DFT results

r2SCAN+rVV10 run on CsNaTl2I4 (P2/m) finished: Na quadrupolar coupling magnitude = 0.319 MHz, maximum sodium nuclear quadrupole resonance (NQR) frequency = 0.176 MHz
r2SCAN meta-GGA run on MoNi2Pd6 (C2/m) finished: average volume of molybdenum atoms by Bader partitioning = 13.3 Å3, average volume of nickel atoms by Bader partitioning = 11.5 Å3, average volume of palladium atoms by Bader partitioning = 15.0 Å3
r2SCAN meta-GGA run on Zr2Ru5InB2 (P4/mbm) finished: EFG tensor eigenvalue Vzz for Zr = 4.18 ×10²¹ V/m², EFG asymmetry parameter η at the Zr site = 0.79, Zr quadrupolar coupling magnitude = 17.8 MHz, maximum zirconium nuclear quadrupole resonance (NQR) frequency = 4.87 MHz, EFG tensor eigenvalue Vzz for In = 4.72 ×10²¹ V/m², EFG asymmetry parameter η at the In site = 0.00
GW (G0W0@PBEsol) run on InNbF8 (Amm2) finished: computed bandgap = 7.09 eV
DFT (PBEsol) run on VFeCoZn (F-43m) finished: E_f = -0.18 eV/atom
r2SCAN meta-GGA run on Sr4RuO6 (R-3c) finished: single-axis rms displacement u_rms (Sr, 0 K) = 0.039 angstrom, single-axis rms displacement u_rms (Ru, 0 K) = 0.030 angstrom, single-axis rms displacement u_rms (O, 0 K) = 0.058 angstrom
v2-sregTM run on IrCu2Al4 (Cmmm), at 4.5 GPa finished: D(E) averaged from about 0.2 eV below to about 0.2 eV above EF = 0.241 states/eV per atom
rSCAN run on ScFeO3 (P4mm) finished: magnetic moment per atom = 0.00 μB per atom
r2SCAN meta-GGA run on MgTaNi14 (P4/mmm) finished: magnetic moment per atom = 0.45 μB per atom
r2SCAN+rVV10 run on C15H11NO3S (P-1) finished: electron effective mass me* (8° off the b-axis) = 1.9 m_e, me* (15° from a*) = 4.5 m_e
HISS run on TiVSi (P4/nmm) finished: volume = 14.0 Å3/atom
r2SCAN meta-GGA run on Sr2SiS8O28 (P21/c) finished: ⟨q_Bader⟩(Sr) = 1.77 e, ⟨q_Bader⟩(Si) = 3.37 e, ⟨q_Bader⟩(S) = 4.01 e, ⟨q_Bader⟩(O) = -1.39 e
r2SCAN meta-GGA run on AgSnO(AsO4) (C2/c) finished: Ag-projected mean phonon frequency = 88 cm⁻¹, Sn-projected mean phonon frequency = 203 cm⁻¹, As-projected mean phonon frequency = 328 cm⁻¹, O-projected mean phonon frequency = 448 cm⁻¹
r2SCAN+rVV10 with HSE06 band edges run on 1T-platinum disulfide, missing sulfur atom finished: zero-phonon line for hole capture in charge state -1 = 0.82 eV, Franck–Condon shift for hole capture at charge -1 = 0.16 eV, average phonon energy ⟨ħω⟩ for hole trapping at a defect of charge -1 = 30 meV, Huang–Rhys factor S (lower bound, hole capture, q = -1) = 5.2, classical NMP hole-capture barrier (initial charge state -1) = 0.70 eV, photoluminescence peak energy for radiative recombination of a valence-band hole with the defect in charge state -1 = 0.66 eV
MACE-MPA-0 (machine-learned potential) run on BaSrSn2O4 (Pmm2) finished: volume = 23.9 Å3/atom
PBEsol+U run on Ni5O8 (C2/m) finished: ε∞ = 10.5, ionic contribution to the dielectric constant = 2.96, n = 3.24, Δn = 0.528, below-bandgap Fresnel reflectance = 0.279, electronic polarizability = 22.5 Å³ per formula unit
r2SCAN + spin-orbit coupling run on C17H20N2 (P21) finished: valence-band spin splitting = 0.00 meV, spin-splitting energy ΔE (CB) = 0.00 meV
r2SCAN+rVV10 run on Tl2Sb4S (R-3m) finished: magnetic moment per atom = 0.00 μB per atom
r2SCAN shifted to the HSE06 gap run on Na5TlSn3 (P21/c) finished: computed blueshift of the absorption onset from the bandgap = 0.25 eV, direct absorption edge (α = 10 μm⁻¹) = 1.11 eV, direct optical absorption coefficient α at λ = 589 nm = 68 per μm, theoretical maximum power conversion efficiency of a 0.5 μm thick solar cell from direct absorption = 11.8 %
r2SCAN+rVV10 run on TlAg2TeBr8 (P2/m) finished: volume = 30.8 Å3/atom
PET-OMat-S+D3(BJ) (machine-learned potential) run on CdBe2S2Se (C222) finished: lowest ω_opt(Γ) (< 0 if imaginary) = -34.96 cm⁻¹
r2SCAN+rVV10 run on NaUCl6 (C2/m) finished: U 6d electron count per atom (filled states) = 2.5, U 5f electron count per atom (filled states) = 2.7, centroid of the occupied U 5f PDOS (E_VBM = 0) = -1.27 eV, Cl 3p electron count per atom (filled states) = 5.3, centroid of the occupied Cl 3p PDOS (E_VBM = 0) = -2.19 eV
r2SCAN meta-GGA run on Co2Ni5Pt5 (C2/m) finished: volume = 12.8 Å3/atom
r2SCAN meta-GGA run on HfTi3C4 (Pm-3m) finished: bulk modulus K = 253 GPa
r2SCAN meta-GGA run on BaPt2Zn (R-3m) finished: EFG tensor eigenvalue Vzz for Ba = -17.0 ×10²¹ V/m², EFG asymmetry parameter η at the Ba site = 0.00, Ba quadrupolar coupling magnitude = 97.2 MHz, maximum barium nuclear quadrupole resonance (NQR) frequency = 48.6 MHz, EFG tensor eigenvalue Vzz for Zn = 9.60 ×10²¹ V/m², EFG asymmetry parameter η at the Zn site = 0.00
r2SCAN + spin-orbit coupling run on Ti3Pd4Sb4 (I-42m), electron transport (remark: The undoped crystal's own electrons and holes change the coefficient by 10 μV/K or more up to 10¹⁸ per cm³ at 600 K and up to 10²⁰ at 900 K, and the second set's often at heavier doping and lower temperature too. Those values, of which some even have their sign reversed, hang on the gap, and on giving electrons and holes the same relaxation time) finished: maximum PF/τ at 300 K = 15 ×10¹⁰ W/(m K² s), maximum PF/τ at 600 K = 37 ×10¹⁰ W/(m K² s), maximum PF/τ at 900 K = 47 ×10¹⁰ W/(m K² s)
r2SCAN meta-GGA run on Ba5Ge3 (P4/ncc) finished: interband part of Im ε(ω) at a photon energy of 3 eV = 11, interband part of Im ε(ω) at a photon energy of 5 eV = 5.2
r2SCAN meta-GGA run on Mg2Rh (I4/mmm) finished: EFG tensor eigenvalue Vzz for Mg = 0.59 ×10²¹ V/m², EFG asymmetry parameter η at the Mg site = 0.00, Mg quadrupolar coupling magnitude = 2.85 MHz, maximum magnesium nuclear quadrupole resonance (NQR) frequency = 0.854 MHz, EFG tensor eigenvalue Vzz for Rh = 3.54 ×10²¹ V/m², EFG asymmetry parameter η at the Rh site = 0.00
r2SCAN meta-GGA run on Ni2Ga3 (P-3m1) finished: ħω_p = 5.54 eV, square root of the mean-square Fermi velocity = 7.76 ×10⁵ m/s, resistivity–mean free path product (ρλ) = 13.4 ×10⁻¹⁶ Ω m², minimum plasma energy ħω_p = 4.60 eV, maximum Drude plasma frequency = 5.95 eV, product of resistivity and electron mean free path along the most favourable axis = 11.7 ×10⁻¹⁶ Ω m²
r2SCAN meta-GGA run on Sc3Au2In (P-3m1) finished: electronic density of states at the Fermi level N(EF) = 0.64 per eV per atom
RPBE run on Mo2Ga (P-3m1), (01-11) surface finished: DFT-RPBE adsorption energy E_ads of N = -0.79 eV
r2SCAN meta-GGA run on Sc2HfP (Cmcm) finished: DOS at the Fermi level (SOC included) = 0.66 per eV per atom, cohesion energy calculated with SO coupling = 5.19 eV/atom